## Nd5CuBi3 [P63/mcm]
r2SCAN+rVV10 results
magnitude of the Nd spin magnetic moment with spin-orbit coupling, excluding 4f moments: 0.16 μ_B
total spin magnetization (SOC included, 4f moments excluded): 1.92 μB per formula unit

## DyIrF7 [P21]
r2SCAN results
magnitude of the Ir spin magnetic moment with spin-orbit coupling, excluding 4f moments: 0.29 μ_B
total spin magnetization (SOC included, 4f moments excluded): 0.57 μB per formula unit